PuNaSeS (space group R3m) by DFT-r2SCAN -> mean Bader charge (Na) 0.87 e, mean Bader charge (Pu) 1.78 e, mean Bader charge (Se) -1.29 e, mean Bader charge (S) -1.35 e
Ir₂Ni₃B₂ (space group C2/m) by DFT-r2SCAN -> mean Bader charge (Ni) 0.19 e, mean Bader charge (Ir) -0.28 e, mean Bader charge (B) 0.00 e
Na₂KAsBr₆ (space group R3) by r2SCAN+rVV10 -> mean Bader charge (K) 0.84 e, mean Bader charge (Na) 0.87 e, mean Bader charge (As) 1.09 e, mean Bader charge (Br) -0.61 e
Ga₂AgSc (space group Cmcm) by DFT-r2SCAN -> mean Bader charge (Sc) 1.53 e, mean Bader charge (Ag) -0.81 e, mean Bader charge (Ga) -0.36 e
TlH2AsO4 (space group Fdd2) by DFT-r2SCAN -> mean Bader charge (Tl) 0.86 e, mean Bader charge (H) 0.66 e, mean Bader charge (As) 2.80 e, mean Bader charge (O) -1.24 e
CeLaLi₂S₄ (space group P2/m) by DFT-r2SCAN -> mean Bader charge (Li) 0.92 e, mean Bader charge (La) 1.90 e, mean Bader charge (Ce) 1.87 e, mean Bader charge (S) -1.40 e
PdCu₂Tl₃F₉ (space group C2) by r2SCAN+U -> mean Bader charge (Tl) 0.89 e, mean Bader charge (Cu) 1.42 e, mean Bader charge (Pd) 1.30 e, mean Bader charge (F) -0.76 e
Sr7CaIr2O12 (space group R32) by DFT-r2SCAN -> mean Bader charge (Sr) 1.57 e, mean Bader charge (Ca) 1.51 e, mean Bader charge (Ir) 1.57 e, mean Bader charge (O) -1.31 e
C12H19N3O5 (space group C2) by r2SCAN+rVV10 -> mean Bader charge (C) 0.54 e, mean Bader charge (H) 0.18 e, mean Bader charge (O) -1.19 e, mean Bader charge (N) -1.31 e
VCoP (space group P21/m) by DFT-r2SCAN -> mean Bader charge (V) 1.19 e, mean Bader charge (Co) -0.13 e, mean Bader charge (P) -1.07 e
La3Ta2N5Se2 (space group I4/mmm) by DFT-r2SCAN -> mean Bader charge (La) 1.93 e, mean Bader charge (Ta) 2.57 e, mean Bader charge (N) -1.70 e, mean Bader charge (Se) -1.22 e
Nb12P7 (space group P-6) by DFT-r2SCAN -> mean Bader charge (Nb) 0.90 e, mean Bader charge (P) -1.54 e
Au₂Sr₃ (space group P4/mbm) by DFT-r2SCAN -> mean Bader charge (Sr) 1.10 e, mean Bader charge (Au) -1.65 e
RuZr₆Si₂ (space group P6̄2m) by DFT-r2SCAN -> mean Bader charge (Zr) 1.05 e, mean Bader charge (Ru) -2.35 e, mean Bader charge (Si) -1.97 e
Rb4NaTl3Br8 (space group R-3m) by r2SCAN+rVV10 -> mean Bader charge (Rb) 0.83 e, mean Bader charge (Na) 0.89 e, mean Bader charge (Tl) 0.66 e, mean Bader charge (Br) -0.78 e
InCd₂TlCl₈ (space group C2/m) by r2SCAN+rVV10 -> mean Bader charge (Tl) 0.78 e, mean Bader charge (Cd) 1.22 e, mean Bader charge (In) 1.76 e, mean Bader charge (Cl) -0.62 e
CuAu-ordered Ga₀.₅Al₀.₅As (space group P4̄m2) by DFT-r2SCAN -> mean Bader charge (Ga) 0.78 e, mean Bader charge (Al) 2.08 e, mean Bader charge (As) -1.43 e
Pd₂YCa₂ (space group P4/mbm) by DFT-r2SCAN -> mean Bader charge (Ca) 1.30 e, mean Bader charge (Y) 0.89 e, mean Bader charge (Pd) -1.74 e
AlSrSi (space group P6̄m2) by DFT-r2SCAN -> mean Bader charge (Sr) 1.33 e, mean Bader charge (Al) 1.14 e, mean Bader charge (Si) -2.47 e
Zn₉Cu₂La (space group I4₁/amd) by DFT-r2SCAN -> mean Bader charge (La) 1.47 e, mean Bader charge (Cu) -0.36 e, mean Bader charge (Zn) -0.08 e
C₁₄H₁₄ClNO₆ (space group P1̄) by r2SCAN+rVV10 -> mean Bader charge (C) 0.48 e, mean Bader charge (H) 0.15 e, mean Bader charge (O) -1.20 e, mean Bader charge (N) -1.37 e, mean Bader charge (Cl) -0.27 e
BaRbCl₃ (space group R3c) by r2SCAN+rVV10 -> mean Bader charge (Rb) 0.87 e, mean Bader charge (Ba) 1.61 e, mean Bader charge (Cl) -0.83 e
NiIr (space group P-6m2) by DFT-r2SCAN -> mean Bader charge (Ni) 0.30 e, mean Bader charge (Ir) -0.30 e
V₆Ge₂P (space group P6̄2m) by DFT-r2SCAN -> mean Bader charge (V) 0.76 e, mean Bader charge (Ge) -1.34 e, mean Bader charge (P) -1.86 e